We ran HSE06 on barium tetragermanate-type BaSi4O9 (space group P321, No. 150) and found that its unit cell volume is 493.5 Å³, its number of atoms in the cell is 42 and its volume per atom is 11.75 Å³. We ran r²SCAN+SOC on CaHf2Ir2 (space group I4/mmm) and found that its volume of the unit cell (10 atoms) is 218.9 Å³. We ran PBEsol on AlGaIn2Se6 (space group Cm, No. 8) and found that its volume of the unit cell is 480.7 Å³ and its number of formula units Z is 2. We ran r²SCAN+U+rVV10 on Li2TlCrBr6 (space group R3) and found that its unit cell volume (hexagonal axes, Z = 3) is 795.3 Å³. We ran r²SCAN+rVV10 on KClF2 (space group P4/mmm, No. 123) and found that its unit cell volume is 76.24 Å³ and its number of formula units Z is 1. We ran PET-OMat-S (machine-learned potential) on NbHfO4 (space group P-4m2, No. 115) and found that its conventional cell volume (6 atoms) is 66.74 Å³ and its volume per atom is 11.12 Å³. When Fe2Co2Sr5O11 (space group I4/mmm, No. 139) is calculated with r²SCAN, the unit cell volume is 530.0 Å³ and the number of formula units Z is 2. We ran vdW-DF3-opt1 on ordered Mg0.25Zn0.75S (space group Pm, No. 6) and found that its unit cell volume is 160.8 Å³ and its number of atoms in the cell is 8. When SnSi3O8 (space group C2, No. 5) is calculated with r²SCAN, the unit-cell volume is 363.7 Å³ and the number of formula units Z is 2. When SnMn3Ta2 (space group P63/mmc, No. 194) is calculated with r²SCAN, the cell volume V is 190.1 Å³ and the number of formula units Z is 2. We ran PBEsol on AlScB2N4 (space group P3m1, No. 156) and found that its unit cell volume is 142.6 Å³, its number of formula units Z is 2 and its volume per atom is 8.912 Å³. When Ni3Cu2Se8 (space group C2/m, No. 12) is calculated with r²SCAN, the unit cell volume (Z = 2) is 482.0 Å³.